With harmonic phonons (r2SCAN, with PBEsol+U's Born charges), we obtain for beta-MnO2 a harmonic heat capacity at 298 K by r2SCAN of 51.6 J/(mol K) and a r2SCAN harmonic volumetric specific heat at 298 K of 3.108 MJ/(m³·K). Experiment gives MnO2 (P42/mnm) a heat capacity of 54.14 J/(mol K) (pyrolusite, 298 K).